DFT results

Task: estimate the r2SCAN+rVV10 result for Ba3Ga2As4 in C2/m.
Answer: G 18.6 GPa, E 47.6 GPa, Poisson ratio 0.28, crystal density 5.41 g/cm^3, bulk modulus of elasticity 34.9 GPa and elastic anisotropy (universal index) 0.78

Q: What does r²SCAN give for TaMo3B2C2 in Amm2?
A: The B–B nearest-neighbor distance is 1.85 angstrom, the first-neighbor distance r(Mo–C) is 2.07 angstrom and the first-neighbor distance r(Ta–C) is 2.19 angstrom.

Task: estimate the r2SCAN shifted to the HSE06 gap result for RbHo(SO4)2 in P-3.
Answer: n∞ 1.55, high-frequency dielectric constant 2.41, real part of the complex refractive index at 589 nm 1.56, double refraction at long wavelengths 0.017, birefringence value (Δn) at λ = 589 nm 0.018 and constringence 74

Task: estimate the GGA-PBEsol result for orthorhombic LaLuO3 (-1% biaxial strain in the (001) plane).
Answer: atomic volume 14 Å3/atom

Task: estimate the r2SCAN+rVV10 result for MgZn4Te5 in P3m1 (at 300 K).
Answer: grain-interior phonon thermal conductivity parallel to a at 100 nm grain size 5.2 W/(m K), κL along b in a single 100 nm grain 5.2 W/(m K) and lattice thermal conductivity κL of an individual 100 nm crystallite along the c axis 2.8 W/(m K)

Task: estimate the r2SCAN+rVV10 result for BaSr2CaSe4 in P2/m.
Answer: n-type DOS effective mass 0.88 m0, Nc at 300 K 2.1e+19 per cm³, energy difference between the first and second conduction bands 0.01 eV, valence-band hole effective mass 0.83 m0, hole density-of-states effective mass 1.2 m0 and effective DOS Nv (T = 300 K) 3.4e+19 per cm³

When Fe2Si (phase not stated) is measured, the formation enthalpy is -77.9 kJ/mol.
Q: What does r²SCAN give for Fe2Si in P4/mmm?
A: The enthalpy of formation is -0.2 eV per atom.

Task: estimate the r2SCAN+rVV10 with HSE06 band edges result for InSe3 in P1.
Answer: EC − EF at the n-type dopability limit 0.46 eV